At the r2SCAN level, Ta9O21(PO4) (No. 85) shows a static k value of 38. At the LAK level, WSiC2 (No. 160) shows a DOS within ~0.2 eV of E_F of 0.380 states/eV per atom and an avg. Fermi velocity v_F of 3.526 10⁵ m/s.